DFT results

We ran Boltzmann equation in r2SCAN on wurtsalt ZrZnN2 (space group #156) and found that its fractional contribution of intermode tunnelling to κph at T = 300 K from the phonon Boltzmann equation in r2SCAN is 3.00 %, its highest-to-lowest directional ratio of lattice thermal conductivity κl at 300 K obtained by solving the BTE with r2SCAN force constants is 1.12, its 300 K lattice thermal conductivity (LTC) in the lowest-κ direction from r2SCAN Boltzmann transport calculations is 7.39 W/m-K, its average frequency-normalised phonon linewidth at 300 K (Boltzmann transport, r2SCAN) is 3.40 %, its κl,avg (300 K, phonon BTE, r2SCAN) is 7.96 W/m-K and its isotropically averaged lattice contribution to the thermal conductivity for a crystallite size of 20 nm at 300 K (DFT, r2SCAN) is 3.93 W/m-K.
When MgAg2SiTe4 (space group #7) is calculated with Boltzmann equation in r2SCAN, the fractional contribution of intermode tunnelling to κph at T = 300 K from the phonon Boltzmann equation in r2SCAN is 12.08 %, the highest-to-lowest directional ratio of lattice thermal conductivity κl at 300 K obtained by solving the BTE with r2SCAN force constants is 1.21, the 300 K lattice thermal conductivity (LTC) in the lowest-κ direction from r2SCAN Boltzmann transport calculations is 0.73 W/m-K, the mean relative phonon linewidth at 300 K (r2SCAN) is 4.1 % and the κl,avg (300 K, phonon BTE, r2SCAN) is 0.81 W/m-K.
We ran Boltzmann equation in r2SCAN on rock-salt ScN (space group Fm-3m) and found that its fractional contribution of intermode tunnelling to κph at T = 300 K from the phonon Boltzmann equation in r2SCAN is 0.46 %, its highest-to-lowest directional ratio of lattice thermal conductivity κl at 300 K obtained by solving the BTE with r2SCAN force constants is 1.00, its 300 K lattice thermal conductivity (LTC) in the lowest-κ direction from r2SCAN Boltzmann transport calculations is 39.38 W/m-K, its average frequency-normalised phonon linewidth at 300 K (Boltzmann transport, r2SCAN) is 1.26 % and its r²SCAN-calculated mean κph at 300 K is 39.4 W/m-K. Measurements on ScN (Fm-3m) find a thermal conductivity of 27.9 W/(m K) (cubic).
We ran Boltzmann equation in r2SCAN on MgGeTeO6 (space group #163) and found that its fractional contribution of intermode tunnelling to κph at T = 300 K from the phonon Boltzmann equation in r2SCAN is 3.22 %, its highest-to-lowest directional ratio of lattice thermal conductivity κl at 300 K obtained by solving the BTE with r2SCAN force constants is 2.31, its 300 K lattice thermal conductivity (LTC) in the lowest-κ direction from r2SCAN Boltzmann transport calculations is 6.33 W/m-K, its mean relative phonon linewidth at 300 K (r2SCAN) is 1.2 % and its r²SCAN-calculated mean κph at 300 K is 11.88 W/m-K.
When CaMgS2 (space group R-3m) is calculated with Boltzmann equation in r2SCAN, the fractional contribution of intermode tunnelling to κph at T = 300 K from the phonon Boltzmann equation in r2SCAN is 2.75 %, the highest-to-lowest directional ratio of lattice thermal conductivity κl at 300 K obtained by solving the BTE with r2SCAN force constants is 1.17, the 300 K lattice thermal conductivity (LTC) in the lowest-κ direction from r2SCAN Boltzmann transport calculations is 8.93 W/m-K, the average frequency-normalised phonon linewidth at 300 K (Boltzmann transport, r2SCAN) is 1.33 % and the κl,avg (300 K, phonon BTE, r2SCAN) is 9.44 W/m-K.
We ran Boltzmann equation in r2SCAN+rVV10 on ordered InSb0.25P0.75 (space group #215) and found that its fractional contribution of intermode tunnelling to κph at T = 300 K from the phonon Boltzmann equation in r2SCAN is 0.64 %, its highest-to-lowest directional ratio of lattice thermal conductivity κl at 300 K obtained by solving the BTE with r2SCAN force constants is 1.00, its 300 K lattice thermal conductivity (LTC) in the lowest-κ direction from r2SCAN Boltzmann transport calculations is 18.63 W/m-K, its average frequency-normalised phonon linewidth at 300 K (Boltzmann transport, r2SCAN) is 0.51 % and its average lattice thermal conductivity at 300 K (r2SCAN+rVV10) is 18.63 W/m-K.
We ran Boltzmann equation in r2SCAN on CuGePS (space group R3m) and found that its fractional contribution of intermode tunnelling to κph at T = 300 K from the phonon Boltzmann equation in r2SCAN is 0.00 % and its average frequency-normalised phonon linewidth at 300 K (Boltzmann transport, r2SCAN) is 1.20 %.
We ran Boltzmann equation in r2SCAN+rVV10 on In4Sb2S9 (space group #165) and found that its fractional contribution of intermode tunnelling to κph at T = 300 K from the phonon Boltzmann equation in r2SCAN is 39.15 %, its r2SCAN+rVV10 anisotropy ratio (max/min) of the lattice thermal conductivity at 300 K is 1.31, its κ_lat along the lowest-conductivity axis (T = 300 K, r2SCAN+rVV10) is 1.23 W/m-K, its average frequency-normalised phonon broadening at 300 K from r2SCAN including dispersion interactions is 6.2 % and its κl,avg (300 K, phonon BTE, r2SCAN) is 1.36 W/m-K.
We ran Boltzmann equation in r2SCAN+rVV10 on yttrium silver telluride (YAgTe2) (space group #113) and found that its fractional contribution of intermode tunnelling to κph at T = 300 K from the phonon Boltzmann equation in r2SCAN is 14.56 %, its r2SCAN+rVV10 anisotropy ratio (max/min) of the lattice thermal conductivity at 300 K is 1.01, its κ_lat along the lowest-conductivity axis (T = 300 K, r2SCAN+rVV10) is 1.13 W/m-K, its average frequency-normalised phonon broadening at 300 K from r2SCAN including dispersion interactions is 4.7 % and its κl,avg (300 K, phonon BTE, r2SCAN) is 1.13 W/m-K.
We ran Boltzmann equation in r2SCAN+rVV10 on InZnAsS (space group #160) and found that its fractional contribution of intermode tunnelling to κph at T = 300 K from the phonon Boltzmann equation in r2SCAN is 1.15 %, its highest-to-lowest directional ratio of lattice thermal conductivity κl at 300 K obtained by solving the BTE with r2SCAN force constants is 1.03, its 300 K lattice thermal conductivity (LTC) in the lowest-κ direction from r2SCAN Boltzmann transport calculations is 8.49 W/m-K, its average frequency-normalised phonon linewidth at 300 K (Boltzmann transport, r2SCAN) is 3.27 % and its κl,avg (300 K, phonon BTE, r2SCAN) is 8.57 W/m-K.
We ran Boltzmann equation in r2SCAN on BiZn2VO6 (space group P-1) and found that its fractional contribution of intermode tunnelling to κph at T = 300 K from the phonon Boltzmann equation in r2SCAN is 20.18 %, its highest-to-lowest directional ratio of lattice thermal conductivity κl at 300 K obtained by solving the BTE with r2SCAN force constants is 1.48, its 300 K lattice thermal conductivity (LTC) in the lowest-κ direction from r2SCAN Boltzmann transport calculations is 1.41 W/m-K, its average frequency-normalised phonon linewidth at 300 K (Boltzmann transport, r2SCAN) is 3.96 % and its κl,avg (300 K, phonon BTE, r2SCAN) is 1.76 W/m-K.
When TiGdSbO6 (space group #149) is calculated with Boltzmann equation in r2SCAN, the fractional contribution of intermode tunnelling to κph at T = 300 K from the phonon Boltzmann equation in r2SCAN is 3.36 % and the average frequency-normalised phonon linewidth at 300 K (Boltzmann transport, r2SCAN) is 1.75 %.
We ran Boltzmann equation in r2SCAN on Al2Ge2O7 (space group #15) and found that its fractional contribution of intermode tunnelling to κph at T = 300 K from the phonon Boltzmann equation in r2SCAN is 4.60 %, its highest-to-lowest directional ratio of lattice thermal conductivity κl at 300 K obtained by solving the BTE with r2SCAN force constants is 1.07, its 300 K lattice thermal conductivity (LTC) in the lowest-κ direction from r2SCAN Boltzmann transport calculations is 11.63 W/m-K, its mean relative phonon linewidth at 300 K (r2SCAN) is 1.3 % and its r²SCAN-calculated mean κph at 300 K is 12.09 W/m-K.
We ran Boltzmann equation in r2SCAN on fergusonite YNbO4 (space group C2/c) and found that its fractional contribution of intermode tunnelling to κph at T = 300 K from the phonon Boltzmann equation in r2SCAN is 9.15 %, its highest-to-lowest directional ratio of lattice thermal conductivity κl at 300 K obtained by solving the BTE with r2SCAN force constants is 1.38, its 300 K lattice thermal conductivity (LTC) in the lowest-κ direction from r2SCAN Boltzmann transport calculations is 3.98 W/m-K, its average frequency-normalised phonon linewidth at 300 K (Boltzmann transport, r2SCAN) is 2.38 % and its r²SCAN-calculated mean κph at 300 K is 5 W/m-K.
We ran Boltzmann equation in r2SCAN on calcium platinum oxide (Ca2Pt3O8) (space group #166) and found that its fractional contribution of intermode tunnelling to κph at T = 300 K from the phonon Boltzmann equation in r2SCAN is 0.81 %, its highest-to-lowest directional ratio of lattice thermal conductivity κl at 300 K obtained by solving the BTE with r2SCAN force constants is 2.01, its 300 K lattice thermal conductivity (LTC) in the lowest-κ direction from r2SCAN Boltzmann transport calculations is 16.08 W/m-K, its mean relative phonon linewidth at 300 K (r2SCAN) is 0.7 % and its r²SCAN-calculated mean κph at 300 K is 26.87 W/m-K.
When Cu2HgSnSeS3 (space group Cm) is calculated with Boltzmann equation in r2SCAN, the fractional contribution of intermode tunnelling to κph at T = 300 K from the phonon Boltzmann equation in r2SCAN is 5.08 % and the average frequency-normalised phonon linewidth at 300 K (Boltzmann transport, r2SCAN) is 3.70 %.
When Na4GeO4 (space group P-1) is calculated with Boltzmann equation in r2SCAN, the fractional contribution of intermode tunnelling to κph at T = 300 K from the phonon Boltzmann equation in r2SCAN is 16.12 %, the highest-to-lowest directional ratio of lattice thermal conductivity κl at 300 K obtained by solving the BTE with r2SCAN force constants is 1.19, the 300 K lattice thermal conductivity (LTC) in the lowest-κ direction from r2SCAN Boltzmann transport calculations is 3.14 W/m-K, the average frequency-normalised phonon linewidth at 300 K (Boltzmann transport, r2SCAN) is 3.01 % and the r²SCAN-calculated mean κph at 300 K is 3.41 W/m-K.
We ran Boltzmann equation in r2SCAN on ZnSi2PN5 (space group #4) and found that its fractional contribution of intermode tunnelling to κph at T = 300 K from the phonon Boltzmann equation in r2SCAN is 0.94 %, its highest-to-lowest directional ratio of lattice thermal conductivity κl at 300 K obtained by solving the BTE with r2SCAN force constants is 1.88, its 300 K lattice thermal conductivity (LTC) in the lowest-κ direction from r2SCAN Boltzmann transport calculations is 22.50 W/m-K, its average frequency-normalised phonon linewidth at 300 K (Boltzmann transport, r2SCAN) is 0.53 %, its κl,avg (300 K, phonon BTE, r2SCAN) is 34.56 W/m-K and its isotropically averaged lattice contribution to the thermal conductivity for a crystallite size of 20 nm at 300 K (DFT, r2SCAN) is 4 W/m-K.